Task: estimate the LDA result for BaCl₂ (P3̄m1, no. 164).
Answer: unit cell volume 96.56 Å³ and number of formula units Z 1